First-principles data

DFT-r2SCAN predicts that kotulskite (PdTe) in P6₃/mmc, No. 194 has a density of 8.94 g/cm³, a cohesive energy of 3.54 eV/atom and a states at Fermi level of 0.528 per eV per atom. Measurements on PdTe (P63/mmc) find a density of 9.18 g/cm³ (kotulskite, nickeline type) and a cohesive energy of 626 kJ/mol (heats of formation).

DFT-r2SCAN predicts that K2MgFeH6 in P-3m1 (no spin) has a density of 1.99 g/cm³ and a cohesive energy of 2.51 eV/atom.

r²SCAN+rVV10 predicts that trigonal Li₂ZrF₆ has a density of 3.75 g/cm³, an energy above competing phases of 7 meV/atom and a cohesive energy of 5.34 eV/atom.

r²SCAN+rVV10 gives TiFeRu4Ge2 in I41/amd a density of 10.13 g/cm³, an energy above competing phases of 3 meV/atom, a cohesive energy of 6.10 eV/atom and a states at Fermi level of 0.22 per eV per atom.

DFT-r2SCAN predicts that orthorhombic Na2 O2 Pt1 in Immm, No. 71 has a density of 6.71 g/cm³, an energy above competing phases of -30 meV/atom and a cohesive energy of 3.95 eV/atom.

r²SCAN+U+rVV10 gives K2MoBr2Cl4 in I4/m a density of 3.19 g/cm³ and an energy above competing phases of 4 meV/atom.

DFT-r2SCAN predicts that rhombohedral La6 O12 W1 in R3̄, No. 148 has a density of 6.59 g/cm³, an energy above competing phases of -14 meV/atom and a cohesive energy of 6.96 eV/atom.

DFT-PBE predicts that hexagonal Be3 Pr1 Ru2 in P6/mmm, No. 191 has a density of 7.13 g/cm³, an energy above competing phases of 150 meV/atom and a states at Fermi level of 0.79 per eV per atom.

DFT-r2SCAN predicts that orthorhombic Cr1 Li2 O4 in Cmcm, No. 63 has a density of 2.89 g/cm³, an energy above competing phases of 26 meV/atom and a cohesive energy of 4.69 eV/atom. Experiment gives Cr1 Li2 O4 (phenacite structure, R-3) a density of 2.426 g/cm³.

r²SCAN+U+rVV10 predicts that Mn2FeO3F in Ima2 has a density of 4.68 g/cm³ and an energy above competing phases of 50 meV/atom.

r²SCAN+U predicts that Ca14Fe4O19 in C2/m has a density of 3.65 g/cm³ and an energy above competing phases of 34 meV/atom.

DFT-r2SCAN predicts that hexagonal N6 Y1 in P6₃/m, No. 176 has a density of 2.48 g/cm³, an energy above competing phases of 370 meV/atom, a cohesive energy of 4.89 eV/atom and a states at Fermi level of 0.37 per eV per atom.

r²SCAN+rVV10 predicts that rhombohedral Ac3 As1 Rb2 S4 in R3̄m, No. 166 has a density of 5.37 g/cm³, an energy above competing phases of 3 meV/atom and a cohesive energy of 4.95 eV/atom.

DFT-r2SCAN gives tetragonal F4 Li2 Mg1 in I4/mmm, No. 139 a density of 2.82 g/cm³ and a cohesive energy of 4.61 eV/atom.

DFT-r2SCAN gives Na2AlGe in P4/nmm a density of 2.41 g/cm³, an energy above competing phases of 28 meV/atom, a cohesive energy of 2.57 eV/atom and a states at Fermi level of 0.16 per eV per atom.

DFT-r2SCAN gives orthorhombic Ir1 O4 Rh1 in Cmmm, No. 65 a density of 9.47 g/cm³, a cohesive energy of 4.97 eV/atom and a states at Fermi level of 0.43 per eV per atom.

DFT-r2SCAN gives tetragonal Ga1 Pt1 Rh1 Si1 U1 in P4/nmm, No. 129 a density of 11.84 g/cm³, an energy above competing phases of 108 meV/atom, a cohesive energy of 5.65 eV/atom and a states at Fermi level of 0.60 per eV per atom.

r²SCAN+rVV10 gives trigonal Ca1 F6 Pb2 in P3̄, No. 147 a density of 7.13 g/cm³, an energy above competing phases of 41 meV/atom and a cohesive energy of 4.64 eV/atom.

r²SCAN+rVV10 predicts that tetragonal I3 Nb1 O1 in P4̄2₁m, No. 113 has a density of 5.21 g/cm³, an energy above competing phases of 2 meV/atom and a cohesive energy of 4.00 eV/atom.

DFT-PBE predicts that monoclinic C4 Ta1 Ti1 V2 in P2/c, No. 13 ((2,2) superlattice) has a density of 7.981 g/cm³, a mean distance to the nearest neighbour of 2.111 Å, a lattice constant a of 5.243 Å, a lattice constant b of 6.070 Å, a lattice constant c of 5.254 Å and a β of the conventional cell of 109.5 °.

DFT-r2SCAN gives tetragonal Cu4 In1 Mn2 Sn1 in P4/mmm, No. 123 a density of 8.40 g/cm³, a cohesive energy of 3.50 eV/atom and a states at Fermi level of 0.26 per eV per atom.

DFT-PBEsol gives Y2SeS in P4/mmm a density of 5.530 g/cm³, a mean distance to the nearest neighbour of 2.788 Å, a mean distance from S to its 6 nearest neighbours of 2.789 Å and a mean distance from Se to its 6 nearest neighbours of 2.789 Å.

DFT-r2SCAN predicts that tetragonal Au4 Na1 Zn2 in I4/mmm, No. 139 has a density of 12.64 g/cm³, an energy above competing phases of 9 meV/atom, a cohesive energy of 2.82 eV/atom and a states at Fermi level of 0.19 per eV per atom.

DFT-r2SCAN predicts that tetragonal Cl1 Er1 F2 in P4₂/mnm, No. 136 has a density of 4.83 g/cm³ and an energy above competing phases of 59 meV/atom.